Calculated properties

Calculations on triclinic C17H14N2O3 (P-1) with r2SCAN+rVV10 yield an energy offset between the first and second valence bands of 0.28 eV.
With r2SCAN+rVV10, we obtain for monoclinic KAgYCl5 (C2/c) an energy offset between the first and second valence bands of 0.00 eV.
Calculations on Na2SiN2 (Ibam) with r2SCAN meta-GGA yield an energy offset between the first and second valence bands of 1.00 eV.
Calculations on Rb2TiSeS2 (P-1) with r2SCAN+rVV10 yield an energy offset between the first and second valence bands of 0.04 eV.
With r2SCAN+rVV10, we obtain for Cs3Ca2CdBr9 (P-3m1) an energy offset between the first and second valence bands of 0.00 eV.
With r2SCAN meta-GGA, we obtain for trigonal Ba2La2MgTi3O12 (P-3) an energy offset between the first and second valence bands of 0.00 eV.
Calculations on tetragonal AgBePO4 (I-4) with r2SCAN meta-GGA yield an energy offset between the first and second valence bands of 0.49 eV.
With r2SCAN+rVV10, we obtain for monoclinic GeOF2 (C2/m) an energy offset between the first and second valence bands of 0.05 eV.
With r2SCAN+rVV10, we obtain for C12H6Cl4 (C2/c) an energy offset between the first and second valence bands of 0.00 eV.
With r2SCAN meta-GGA, we obtain for trigonal AgSbTeO6 (P-31c) an energy offset between the first and second valence bands of 0.00 eV.
Calculations on C26H18Cl6N2O2 (P-1) with r2SCAN+rVV10 yield an energy offset between the first and second valence bands of 0.55 eV.
With r2SCAN+rVV10, we obtain for Cs2Cu2HfSe4 (C222) an energy offset between the first and second valence bands of 0.02 eV.